compound & symmetry & case & theory & remark & result \\
\hline
Ta$_2$Mn & Cmcm & - & r2SCAN & - & volume 15.5 Å3/atom \\
BaC$_2$O$_2$N$_2$ (barium cyanate) & R-3c & negative charge carriers (e⁻) & r²SCAN+SOC & - & Seebeck coefficient (1e+18 cm⁻³ doping, 300 K) -652 μV K⁻¹; Seebeck coefficient (1e+19 cm⁻³ doping, 300 K) -454 μV K⁻¹; Seebeck coefficient (1e+20 cm⁻³ doping, 300 K) -258 μV K⁻¹ \\
YPS & Pnma & - & HSE06 & - & calculated E$_g$^dir 0.85 eV; calculated E$_g$^SOC 0.32 eV; calculated smallest direct gap including spin–orbit coupling (SOC) 0.85 eV \\
ZnInGaSe$_2$S$_2$ & P1 & - & r2SCAN & - & electric field gradient (EFG) V$_{zz}$ at zinc nuclei -0.73 ×10²¹ V/m²; asymmetry parameter η of the Zn EFG tensor 0.77; magnitude of C$_Q$(Zn) 2.16 MHz; highest Zn NQR frequency 0.593 MHz; electric field gradient (EFG) V$_{zz}$ at indium nuclei 1.34 ×10²¹ V/m²; asymmetry parameter η of the In EFG tensor 0.16 \\
YMg$_3$Ag$_2$ & C2/m & - & r2SCAN & - & reflectivity at 450 nm 69 %; reflectivity at 550 nm 69 %; reflectivity at 633 nm 69 %; reflectivity at 650 nm 69 % \\
Zr$_3$Ni$_8$Al & Cm & Vac$_{\mathrm{Ni}}$ (q = 0) center (site 1 of 4), 36-atom cell & r2SCAN & - & largest displacement magnitude among host-lattice atoms 0.531 Å \\
Pb$_2$CeFeO$_6$ & R3 & - & HSE06 & - & largest magnitude of the magnetisation integrated over one Fe-centred atomic sphere 4.02 μB; largest magnitude of the magnetisation integrated over one Pb-centred atomic sphere 0.15 μB; largest magnitude of the magnetisation integrated over one O-centred atomic sphere 0.11 μB \\
Sm$_2$NiGeRu$_2$O$_{12}$ & P312 & double counting: following, kelvin: 600 & PBEsol+DMFT at 600 K & 4f levels left out & magnetic-ion contribution to the states at the poorer edge of the DMFT gap (0 if there is no gap or a wide band sets it) 29 % \\
Ca$_4$N$_2$HI & R-3m & - & r2SCAN & - & effective mass of electrons 0.77 m_e \\
PbCu$_2$(TeO$_3$)$_2$Cl$_2$ & P2$_1$ & - & r2SCAN & - & energy offset ΔE to the next same-spin valence band 0.00 eV \\
Ta2Nb2MoSe10 & Cm & - & r²SCAN+D3(BJ) & - & average DOS within approximately ±0.4 eV of the Fermi level 0.555 states/eV per atom \\
Sr$_2$Pt$_4$GaAl$_3$ & P-4m2 & - & r2SCAN & - & electric field gradient (EFG) V$_{zz}$ at strontium nuclei 1.81 ×10²¹ V/m²; asymmetry parameter η of the Sr EFG tensor 0.26; magnitude of C$_Q$(Sr) 13.3 MHz; highest Sr NQR frequency 2.21 MHz; electric field gradient (EFG) V$_{zz}$ at gallium nuclei 0.90 ×10²¹ V/m²; asymmetry parameter η of the Ga EFG tensor 0.00 \\